Crystal	Symmetry	Method	TCW [K]
NbV2Ir3	P4/mmm, #123	r2SCAN meta-GGA	160